First-principles data

At the r2SCAN meta-GGA level, orthorhombic Y3Ni2Si2 (Pbcm) shows a shear elastic modulus of 48 GPa and an E of 125 GPa.
According to r2SCAN+SOC, rhombohedral HgIn4P4S (R3m) (remark: The undoped crystal's own electrons and holes change the coefficient by 10 μV/K or more up to 10¹⁸ per cm³ at 900 K, and the second set's often at heavier doping and lower temperature too. Those values hang on the gap, and on giving electrons and holes the same relaxation time. r2SCAN usually makes a gap too narrow. HSE06 gives these bands a gap of 1.16 eV) has a Sa (undoped, 600 K) of -437 uV/K, a Sa (undoped, 900 K) of -282 uV/K, an intrinsic Seebeck coefficient along the c axis at 600 K of -641 uV/K and an intrinsic Seebeck coefficient along the c axis at 900 K of -423 uV/K.
According to r2SCAN+rVV10 with HSE06 band edges, Al on P's site in Sr3AlP3 (Cmce) (site 8f at 0 0.21 0.4) has a trap level Et − Ev (+4/+3) of 0.09 eV, a trap depth Ec − Et (+4/+3) of 1.71 eV, a trap level Et − Ev (+1/0) of 0.76 eV, a trap depth Ec − Et (+1/0) of 1.04 eV, a trap level Et − Ev (0/-1) of 1.23 eV and a trap depth Ec − Et (0/-1) of 0.56 eV.
According to r2SCAN meta-GGA, cubic Gd3Ru4Ge13 (Pm-3n) has a V/N of 18 A^3/atom.
At the r2SCAN meta-GGA level, monoclinic V16SiC4 (C2/m) shows a real dielectric function ε1(633 nm) of 1.9 and an imaginary part of the relative permittivity at 633 nm of 28.
According to r2SCAN meta-GGA, tetragonal BaPdGe3 (I4mm) has a one-dimensional r.m.s. amplitude of vibration of barium atoms at 0 K of 0.038 angstrom, a one-dimensional r.m.s. amplitude of vibration of palladium atoms at 0 K of 0.038 angstrom and a one-dimensional r.m.s. amplitude of vibration of germanium atoms at 0 K of 0.044 angstrom.
At the GGA-PBEsol level, tetragonal BaSrTa2N2O4 (I4mm) shows a me* of 0.46 m_e.
According to r2SCAN meta-GGA, alpha-Ga has an intensity reflection coefficient at 450 nm of 78 %, an intensity reflection coefficient at 550 nm of 65 %, an intensity reflection coefficient at 633 nm of 64 % and an intensity reflection coefficient at 650 nm of 64 %.
At the r2SCAN meta-GGA level, monoclinic Pd4PtBi (C2/m) shows a CIE L* of 84, an a* (CIELAB colour) of -1, a b* value of 4 and a CIELAB chroma of 4.
At the r2SCAN meta-GGA level, tetragonal Rh8Zn (I4/mmm) shows a CIE L* of 90, an a* (CIELAB colour) of 0.00, a b* value of 3 and a CIELAB chroma of 3.
According to r2SCAN meta-GGA, Ni4CuAl3 (P4/mmm) has a worst-axis resistivity scaling figure of merit ρ0 × λ of 10.2 ×10⁻¹⁶ Ω m².
According to GGA-PBEsol, rhombohedral Cu2NiMoO6 (R3) (same cell size and shape as Mn2NiMoO6) has an electronic density of states near the Fermi level (within about 0.2 eV) of 0.571 states/eV per atom and a spin polarization near EF of -15.71 %.
According to r2SCAN+rVV10, hexagonal TlEu6Ag3Te14 (P63/mcm) (remark: the magnetic order is undecided) has a maximum local magnetic moment of 6.92 μB, a magnetization of 0.00 T and a ferromagnetic stabilization energy relative to the lowest competing magnetic order of -1 meV per magnetic atom.
According to r2SCAN meta-GGA, rhombohedral Na4Y3NpS8 (R-3m) has a NV (300 K) of 2e+20 per cm³, a ΔE to next VB (same spin) of 0.00 eV and a separation of the valence-band edges of the two spin channels of 1.78 eV.
According to HSE06 hybrid DFT, MgZnGe2O6 (C2/c) has an electronic part of the relative permittivity (εel) of 3.28, an index of refraction (n) of 1.81, an optical birefringence of 0.048, a R (below Eg) of 0.083 and an αe of 11.4 Å³ per formula unit.
At the r2SCAN meta-GGA level, Mg incorporated on the Ag sublattice in monoclinic Ag2CdSiS2Se2 (C2) (1 in every 8 substituted) shows a calculated largest energy gap near the Fermi level of 1.028 eV and a calculated E_LUMO − E_HOMO of 0.000 eV.